Compound & Symmetry & System & Theory & Remark & Result & experiment \\
\hline
Nb2CSSe & P3m1 & sheet, 2 layers & r2SCAN+D3(BJ) & doubtful & work function φ 5.2 eV & - \\
ZnCr5S8 & I-4m2, No. 119 & - & DFT (r2SCAN) & - & electron effective mass for density of states calculations 0.80 m_0; CB effective density of states at 300 K 1.8e+19 per cm³; energy offset of the next same-spin conduction band 0.75 eV; ΔE from CBM to opposite-spin CBM 0.57 eV; mh 2.1 m_0; mdh* 3.0 m_0 & - \\
Ta3W2Al6 & Cmmm, No. 65 & - & DFT (r2SCAN) & - & atomic volume 16 A^3/atom & - \\
NiAgCu2 & P2/m, No. 10 & +2% biaxial strain in the (100) plane, other dimensions held & SOGGA & - & density of states N(E) averaged over approximately EF ± 0.2 eV 0.528 states/eV per atom; Fermi-surface average of vF 4.941 10⁵ m/s; elastic strain energy 10.82 meV/atom; mean in-plane stress σ∥ (positive = tensile) 6.968 GPa & - \\
TiTa6CrP8 & Cmm2, No. 35 & - & DFT (PBEsol) & - & crystal density 9.96 g/cm³; formation energy ΔEcp relative to the most competing phases 48 meV/atom; density of states at the Fermi level 0.08 per eV per atom & - \\
Y6PTe5 & C2/m & - & r2SCAN+rVV10 & - & stiffness coefficient c46 17.9 GPa & - \\
NbRu3Al2 & P4/mmm, No. 123 & - & DFT (r2SCAN) & - & orbital-resolved DOS at EF for Nb 4d (eV⁻¹ per Nb atom) 0.25; orbital-resolved DOS at EF for Ru 4d (eV⁻¹ per Ru atom) 0.42; orbital-resolved DOS at EF for Al 3p (eV⁻¹ per Al atom) 0.14 & - \\
AgSnO(PO4) & C2/c & Sn vacancy, in equilibrium with the phases into which the crystal would decompose & r2SCAN with HSE06 band edges & further charges may be stable & E_form (EF at midgap) 2.51 eV & - \\
Hf2Nb4Ga3C3 & C2/c, No. 15 & - & DFT (r2SCAN) & - & average Bader charge of Hf 1.66 e; average Bader charge of Nb 1.27 e; average Bader charge of Ga -0.82 e; average Bader charge of C -1.98 e & - \\
LaGaOS2 & Pbcm, No. 57 & - & DFT (r2SCAN) & - & stiffness coefficient c11 163 GPa; stiffness coefficient c12 52.2 GPa; stiffness coefficient c13 56.6 GPa; stiffness coefficient c22 133 GPa; stiffness coefficient c23 51.9 GPa; stiffness coefficient c33 150 GPa & - \\
Ti2Pt2GaSb & I-42d, No. 122 & (110) slab, 6.4 Å film & DFT (r2SCAN) & - & surface energy per unit area 1.8 J m⁻² & - \\
CaYIrO6 & P-31c & - & DFT (r2SCAN) & - & atomic volume 14 A^3/atom & - \\
ordered W0.5Mo0.5Se2 & P-3m1, No. 164 & - & r2SCAN with spin–orbit coupling & The undoped crystal's own electrons and holes change the coefficient by 10 μV/K or more up to 10¹⁸ per cm³ at 900 K, and the second set's often at heavier doping and lower temperature too. Those values hang on the gap, and on giving electrons and holes the same relaxation time. r2SCAN usually makes a gap too narrow. HSE06 gives these bands a gap of 1.31 eV & intrinsic a-axis thermopower at 600 K -41 uV/K; intrinsic a-axis thermopower at 900 K 12 uV/K & - \\
Cs2K2ZnSb2 & R-3m & - & SOGGA & - & electron effective mass m* 0.25 m_0 & - \\
Sc5Ni2Pt & I4/mcm, No. 140 & - & DFT (r2SCAN) & - & optical reflectivity R at 450 nm 46 %; optical reflectivity R at 550 nm 49 %; optical reflectivity R at 633 nm 52 %; optical reflectivity R at 650 nm 53 % & - \\
two-layer pseudowollastonite (CaSiO3) & C2/c & +2.4% uniaxial strain along [001], other dimensions held & DFT (PBEsol) & - & wavenumber of the lowest-lying optical phonon at the Brillouin zone centre (negative if imaginary) 58.49 cm⁻¹; mean high-frequency relative permittivity 2.894; long-wavelength refractive index n∞ averaged over polarisation directions 1.701 & unstrained CaSiO3 (pseudowollastonite, C2/c): refractive index = 1.611 (at 589 nm) \\